{"formula": "K2Zn5P4", "sg": "#63", "xc": "r²SCAN shifted to the HSE06 gap", "n_a(589 nm)": 3.42, "b-axis refractive index at 589 nm": 3.57, "n (E ∥ c, λ = 589 nm)": 3.53}
{"formula": "HgC12N6H8Cl2", "sg": "#2", "xc": "r²SCAN+rVV10", "bulk elastic modulus [GPa]": 14}
{"formula": "NiGaAlO4", "sg": "#74", "xc": "r²SCAN+U", "B/G": 2.07, "longitudinal wave velocity [km/s]": 8.16, "transverse elastic wave velocity v_t [km/s]": 4.42, "average elastic wave velocity v_m [km/s]": 4.94, "Debye temp. [K]": 690, "minimum phonon thermal conductivity [W m-1 K-1]": 2.1}
{"formula": "Au2Ni4In2BC", "sg": "#139", "xc": "PBEsol+DMFT", "largest lasting magnetic moment of any d shell in the paramagnetic regime [μB]": 0.059, "largest instantaneous d-shell moment m_inst [μB]": 1.008, "quasiparticle mass enhancement": 1.233}
{"formula": "ScPdZnAl", "sg": "F-43m", "xc": "DFT (r2SCAN)", "unscreened plasma frequency [eV]": 4.87, "root-mean-square Fermi velocity [×10⁵ m/s]": 6.16, "figure of merit ρ_0λ [×10⁻¹⁶ Ω m²]": 13.3}
{"formula": "Sc3CSb", "sg": "Pm-3m", "xc": "DFT (r2SCAN)", "absorption cross section per unit volume of a small sphere in water from 400 to 700 nm [μm²/μm³]": 16, "absorption cross section per unit volume of a small sphere in water from 700 to 1350 nm [μm²/μm³]": 8.7}
{"formula": "CsNdHgSe3", "sg": "#63", "xc": "r²SCAN+rVV10", "number of electrons in occupied 5p states per Cs atom": 6.0, "occupied Cs 5p band center relative to the valence band maximum [eV]": -7.96, "number of electrons in occupied 5d states per Nd atom": 1.9, "number of electrons in occupied 5d states per Hg atom": 9.9, "occupied Hg 5d band center relative to the valence band maximum [eV]": -6.61, "number of electrons in occupied 4p states per Se atom": 4.9}
{"formula": "Ca2VN3", "sg": "#15", "xc": "DFT (r2SCAN)", "number of electrons in occupied 3d states per V atom": 3.2, "occupied V 3d band center relative to the valence band maximum [eV]": -2.87, "number of electrons in occupied 2p states per N atom": 4.4, "occupied N 2p band center relative to the valence band maximum [eV]": -2.07}
{"formula": "Ca2FeO3Br", "sg": "P4/nmm", "xc": "DFT (r2SCAN)", "Néel temperature [K]": 412, "magnetic transition temperature (MFA) [K]": 916, "θ_CW [K]": -844, "magnon bandwidth W [meV]": 103, "maximum magnon velocity [km/s]": 42}
{"formula": "Sc2Ti2MoIn(110) surface", "sg": "#123", "xc": "DFT (PBEsol)", "surface energy σ [J/m^2]": 1.56}
{"formula": "Tl4YCl7", "sg": "#12", "xc": "r²SCAN+rVV10", "energy above the convex hull [meV atom⁻¹]": 62, "energy of cohesion [eV atom⁻¹]": 3.60, "D_calc [g/cc]": 5.28, "formation enthalpy with spin-orbit coupling [eV atom⁻¹]": -1.627}
{"formula": "ordered ZnS0.8Se0.2(100) surface", "sg": "#119", "case": "3.8-Å-thick slab", "xc": "DFT (PBEsol)", "theoretical E_g [eV]": 2.60}
{"formula": "AmMoN3", "sg": "#15", "xc": "DFT (r2SCAN)", "net μ_spin (SOC) [μB per formula unit]": 5.84}
{"formula": "Co4NiRh2Pt2", "sg": "C2/m", "xc": "DFT (r2SCAN)", "number of electrons in occupied 3d states per Co atom": 7.6, "cobalt 3d band centre (filled states only, Fermi level at zero) [eV]": -2.97, "number of electrons in occupied 3d states per Ni atom": 8.8, "nickel 3d band centre (filled states only, Fermi level at zero) [eV]": -2.12, "number of electrons in occupied 4d states per Rh atom": 8.3, "rhodium 4d band centre (filled states only, Fermi level at zero) [eV]": -3.06}
{"formula": "Al2Ti7O15", "sg": "C2/m", "xc": "r²SCAN+U", "energy above the convex hull [meV atom⁻¹]": 13, "D_calc [g/cc]": 4.14}
{"formula": "ordered Ba0.5Sr0.5O", "sg": "#166", "xc": "DFT (r2SCAN)", "average self-force constant of Ba [N/m]": 97, "average self-force constant of Sr [N/m]": 104, "average self-force constant of O [N/m]": 70}
{"formula": "double perovskite LiNd2IrO6", "xc": "DFT (r2SCAN)", "remark": "4f levels left out; 4f moments left out", "dE_g/dP [meV/GPa]": -2.9, "theoretical bandgap volume deformation potential α_V [eV]": 0.36, "theoretical slope of the minimum direct gap vs. ln(V/V_0) [eV]": 0.36, "volume scaling exponent of the magnetic moment": 0.22, "modulus of hydrostatic compression [GPa]": 121}
{"formula": "BaCaMgBi2", "sg": "Cmc21", "case": "electrons", "xc": "r²SCAN + spin-orbit coupling", "remark": "The undoped crystal's own electrons and holes change the coefficient by 10 μV/K or more up to 10¹⁸ per cm³ at 300 K, up to 10¹⁹ at 600 K and up to 10²⁰ at 900 K, and the second set's often at heavier doping and lower temperature too. Those values hang on the gap, and on giving electrons and holes the same relaxation time. r2SCAN usually makes a gap too narrow. HSE06 gives these bands a gap of 0.11 eV", "S at carrier concentration 1e+19 cm⁻³ and T = 900 K [μV K⁻¹]": -70, "S at carrier concentration 1e+20 cm⁻³ and T = 900 K [μV K⁻¹]": -150, "S at carrier concentration 1e+21 cm⁻³ and T = 900 K [μV K⁻¹]": -74}
{"formula": "BaGa2O4", "sg": "Cc", "case": "holes", "xc": "r²SCAN + spin-orbit coupling", "remark": "The holes are so heavy that they may hop rather than move in bands, which the calculation assumes", "S at carrier concentration 1e+18 cm⁻³ and T = 900 K [μV K⁻¹]": 856, "S at carrier concentration 1e+19 cm⁻³ and T = 900 K [μV K⁻¹]": 657, "S at carrier concentration 1e+20 cm⁻³ and T = 900 K [μV K⁻¹]": 459, "S at carrier concentration 1e+21 cm⁻³ and T = 900 K [μV K⁻¹]": 262}
{"formula": "YAgSn2S4", "sg": "#10", "xc": "DFT (r2SCAN)", "shear modulus [GPa]": 27.2, "elastic modulus [GPa]": 71.8, "Poisson coefficient": 0.32, "D_calc [g/cc]": 5.05, "modulus of hydrostatic compression [GPa]": 65.7, "universal elastic anisotropy index": 0.73}
{"formula": "SrCaTa3NbSi8O28", "sg": "P1", "xc": "DFT (r2SCAN)", "shear modulus [GPa]": 52, "elastic modulus [GPa]": 129}
{"formula": "HfZr2N", "sg": "Cmc21", "case": "-4.5% biaxial strain in the (010) plane, other dimensions held", "xc": "DFT (LDA)", "DOS within ~0.2 eV of E_F [states/eV per atom]": 0.636}
{"formula": "Pm-3m Ba3SnO(100) on Pnma AlO2H(100)", "xc": "r²SCAN+rVV10 with HSE06 band edges", "remark": "this method failed a lab check: a barrier's change between two metals on one substrate", "electron injection barrier [eV]": 1.91, "hole injection barrier [eV]": 5.94}
{"formula": "Ge2SiS4", "sg": "#14", "xc": "r²SCAN+rVV10", "bulk elastic modulus [GPa]": 18}